Simulation summary

ZnAl5O8 (space group F-43m), (100) surface by PBEsol (remark: perhaps lowered by a distortion) → surface formation energy 0.53 J/m²
Cs2K4Zn2O5 (space group P42/mnm), (111) surface by r2SCAN → surface formation energy 0.36 J/m²
UPdSn(10$\bar{1}$0) surface (space group P6$_3$/mmc, No. 194), top layer PdSn, then 2 U by r2SCAN → surface formation energy 1.29 J/m²
ordered Ba$_2$Si$_{0.5}$Ge$_{0.5}$(10$\bar{1}$0) surface (space group R$\bar{3}$m, No. 166), 9.6 Å film by HISS+SOC (remark: doubtful: it includes the strain energy of another functional's geometry) → surface formation energy 0.41 J/m²
AlNbO$_4$(010) surface (space group C2/c, No. 15), 5.0 Å film by PBEsol → surface formation energy 1.67 J/m²
FeRu (space group P63/mmc), (10-11) surface by r2SCAN → surface formation energy 2.65 J/m²
Y3Ag (space group Pnma), (120) surface by r2SCAN → surface formation energy 1.15 J/m²
Ti$_5$Ru$_4$Pd(110) surface (space group P4/mmm, No. 123), 8.7 Å film by PBEsol → surface formation energy 2.44 J/m²
Mg3Cd(O2)F6 (space group R-3), (0001) surface by r2SCAN+rVV10 → surface formation energy 1.01 J/m²
Cu$_3$Hg$_4$Ga(113) surface (space group P4/mmm, No. 123) by r2SCAN (remark: perhaps lowered by a distortion) → surface formation energy 0.38 J/m²
A15 Mo$_3$Ga(211) surface by r2SCAN → surface formation energy 2.89 J/m²
MgP$_2$(101) surface (space group P4$_3$2$_1$2, No. 96), top layer MgP, then P by r2SCAN → surface formation energy 0.85 J/m²
InGa (space group P4/mmm), (210) surface by r2SCAN+rVV10 → surface formation energy 0.49 J/m²
tetragonal WSi$_2$(001) surface (space group I4/mmm, No. 139) by r2SCAN → surface formation energy 2.68 J/m²
BaBeF4 (space group Pnma), (001) surface, ending in F over F and Ba by r2SCAN → surface formation energy 0.43 J/m²
PbP7 (space group P21/c), (100) surface, ending in P over P and Pb by r2SCAN → surface formation energy 0.54 J/m²
CsCO$_2$N$_6$(010) surface (space group P2$_1$/c, No. 14), top layer O, then CsN by r2SCAN → surface formation energy 0.09 J/m²
Cs$_2$CdGe$_4$(311) surface (space group F$\bar{4}$3m, No. 216) by r2SCAN (remark: perhaps lowered by a distortion) → surface formation energy 0.41 J/m²
ordered SnTe$_{0.25}$S$_{0.75}$(210) surface (space group Pm$\bar{3}$m, No. 221) by r2SCAN+rVV10 (remark: perhaps lowered by a distortion) → surface formation energy 0.21 J/m²
RbDyS2 (space group R-3m), (10-11) surface by r2SCAN+rVV10 → surface formation energy 0.70 J/m²
Zn$_3$Te$_2$S(33$\bar{1}$) surface (space group Cc, No. 9) by r2SCAN → surface formation energy 0.36 J/m²
Ti$_3$Mo$_3$B$_4$(120) surface (space group Amm2, No. 38) by r2SCAN → surface formation energy 3.27 J/m²
Sr$_4$Ca$_{11}$TiO$_{16}$(103) surface (space group I4/mmm, No. 139) by r2SCAN (remark: may be polar) → surface formation energy 0.84 J/m²
Ba$_3$PdSb$_2$(101) surface (space group Pnma, No. 62) by r2SCAN+rVV10 → surface formation energy 0.52 J/m²
Ag3InF6 (space group P21/c), (011) surface by r2SCAN → surface formation energy 0.39 J/m²
Sc2Mn3Ni (space group R-3m), (11-26) surface by r2SCAN → surface formation energy 1.78 J/m²
TaCoNiAl (space group F-43m), (110) surface, 6.3 Å film by SevenNet-l3i5 (machine-learned potential) → surface formation energy 1.68 J/m²
Pd$_8$AuZn$_2$(001) surface (space group C2/m, No. 12), 5.9 Å film by PET-OMat-S (machine-learned potential) → surface formation energy 1.47 J/m²
MnTe(100) surface (space group F$\bar{4}$3m, No. 216) by r2SCAN+rVV10 (remark: may be polar) → surface formation energy 1.52 J/m²
AuCu$_2$Sn$_4$(10$\bar{1}$1) surface (space group R$\bar{3}$m, No. 166), 11.2 Å film by r2SCAN → surface formation energy 0.61 J/m²
Sc$_3$IrGa$_2$(101) surface (space group P4/mmm, No. 123), top layer ScGa, then ScIr by r2SCAN → surface formation energy 1.54 J/m²
SrAu$_2$Si$_2$(001) surface (space group I4/mmm, No. 139), top layer half a layer of Au, then Si by r2SCAN → surface formation energy 1.16 J/m²